{"compound": "TaVCo", "space_group": "P4/nbm", "method": "MACE-MPA-0 (machine-learned potential)", "conventional cell volume [Å³]": 338.9, "number of formula units Z": 8}
{"compound": "TiMo2PtTe8", "space_group": "Pmm2, No. 25", "method": "rev-vdW-DF2", "cell volume [Å³]": 309.6, "number of atoms in the cell": 12}
{"compound": "Li6NI3", "space_group": "P-3m1, No. 164", "method": "MACE-MPA-0 (machine-learned potential)", "unit-cell volume [Å³]": 203.9, "number of atoms in the cell": 10}
{"compound": "A15 V3Pd", "space_group": "Pm-3n, No. 223", "method": "r²SCAN", "cell volume V [Å³]": 110.6, "number of formula units Z": 2}
{"compound": "Hg", "space_group": "Pm-3m, No. 221", "method": "r²SCAN", "cell volume V (1 atom) [Å³]": 27.19}
{"compound": "NdGaO3", "space_group": "Pnma, No. 62", "method": "GGA-PBEsol", "conventional cell volume [Å³]": 230.4, "number of atoms in the cell": 20}
{"compound": "K2NaSb", "space_group": "P63/mmc", "method": "r²SCAN", "conventional cell volume [Å³]": 300.5, "number of formula units Z": 2}
{"compound": "MgAgSb", "space_group": "I-4c2", "method": "r2SCAN+rVV10", "unit-cell volume [Å³]": 1060, "number of atoms in the cell": 48, "volume per atom [Å³]": 22.09}
{"compound": "TiAs", "space_group": "P63/mmc", "method": "rev-vdW-DF2", "conventional cell volume [Å³]": 137.3, "number of atoms in the cell": 8}
{"compound": "Mg5RhAu4", "space_group": "P4/mmm, No. 123", "method": "r²SCAN", "unit cell volume (10 atoms) [Å³]": 168.8, "volume per atom [Å³]": 16.88}
{"compound": "ordered In0.75Al0.25Sb", "space_group": "Amm2, No. 38", "method": "PET-MAD-S 1.6 (machine-learned potential)", "cell volume (16 atoms) [Å³]": 536.7}
{"compound": "YbIrGa", "space_group": "Pnma, No. 62", "method": "r²SCAN", "cell volume V (Z = 4) [Å³]": 223.6}